DFT results

Formula & Symmetry & Method & Result \\
\hline
Ba2GeP2 & P21/c & r2SCAN+rVV10 & average net Bader charge per Ba atom 1.33 e; average net Bader charge per Ge atom 0.04 e; average net Bader charge per P atom -1.34 e \\
C18H9BO3 & C2/c & r2SCAN+rVV10 & average net Bader charge per C atom 0.04 e; average net Bader charge per H atom 0.06 e; average net Bader charge per B atom 2.11 e; average net Bader charge per O atom -1.16 e \\
NbKSi2O7 & P4bm & r²SCAN & average net Bader charge per K atom 0.89 e; average net Bader charge per Nb atom 2.94 e; average net Bader charge per Si atom 3.35 e; average net Bader charge per O atom -1.50 e \\
barium calcium niobium oxide BaCaNb4O12 & P4/mmm & r²SCAN & average net Bader charge per Ba atom 1.59 e; average net Bader charge per Ca atom 1.68 e; average net Bader charge per Nb atom 2.91 e; average net Bader charge per O atom -1.24 e \\
LaNi2B & P6222 & r²SCAN & average net Bader charge per La atom 1.39 e; average net Bader charge per Ni atom -0.39 e; average net Bader charge per B atom -0.60 e \\
EuCu4Ga & Cmmm & r²SCAN & average net Bader charge per Eu atom 1.32 e; average net Bader charge per Cu atom -0.30 e; average net Bader charge per Ga atom -0.14 e \\
barium lanthanum copper sulfide BaLa2CuS5 & I4/mcm & r²SCAN & average net Bader charge per Ba atom 1.54 e; average net Bader charge per La atom 1.89 e; average net Bader charge per Cu atom 0.63 e; average net Bader charge per S atom -1.19 e \\
LaAsO & P21/m & r²SCAN & average net Bader charge per La atom 2.00 e; average net Bader charge per As atom -0.64 e; average net Bader charge per O atom -1.36 e \\